| Compound | Symmetry | Method | Interband ε2 averaged over 800–2500 nm |
|---|---|---|---|
| HfNiPt | P4/nmm | r²SCAN | 43 |
| La2Ir2Ga | C2/c | r²SCAN | 39 |